formula  space group  system  functional  Au Mössbauer ΔE$_{Q}$ [mm/s]
HoAuSn  F-43m  197Au Mössbauer spectrum  r²SCAN  0.00
PdCuAu2  Fm-3m  197Au Mössbauer spectrum  r²SCAN  0.00